Simulation summary

- hexagonal BaAgSb (barium silver antimonide) [P63/mmc], C at the Sb position: HSE transition level above valence band (0/-1) 0.00 eV, transition level below conduction band (0/-1) 0.51 eV
- tetragonal Be2GeSiAs4 [I-4], Al at the Si position: r2SCAN with HSE06 band edges transition level above valence band (0/-1) 0.04 eV, transition level below conduction band (0/-1) 1.21 eV
- monoclinic ZrO2, Sc at the Zr position adjacent to Si at the Zr position: HSE (remark: the host may rearrange around Sc_Zr–Si_Zr(+1)) transition level above valence band (+1/0) 0.50 eV, transition level below conduction band (+1/0) 4.70 eV
- monoclinic Ag4HgGe2S7 [Cc], vacant Ag site, Wyck. 4a, frac. coords. 0.21 0.31 0.07: HSE transition level above valence band (+1/-1) 0.49 eV, transition level below conduction band (+1/-1) 1.13 eV